Computed values

Hg3 Pb1 Se1 Te3 (Pmm2, No. 25) by PET-OMat-S+D3(BJ) (machine-learned potential) (remark: without LO-TO splitting) → highest phonon wavenumber at q = 0 (without LO–TO splitting) 138 cm-1
Y-Pt-Cu-Al compound Y2PtCuAl4 (Amm2, No. 38) by PET-MAD-S 1.6 (machine-learned potential) (remark: without LO-TO splitting) → highest phonon wavenumber at q = 0 (without LO–TO splitting) 361 cm-1
InBiS4 (indium bismuth sulfide) (P2/c, No. 13) by MACE-MPA-0 (machine-learned potential) (remark: without LO-TO splitting) → highest phonon wavenumber at q = 0 (without LO–TO splitting) 453 cm-1
Mg2Al3TiS8 (R-3m) by DFT-r2SCAN (remark: without LO-TO splitting) → highest phonon wavenumber at q = 0 (without LO–TO splitting) 413 cm-1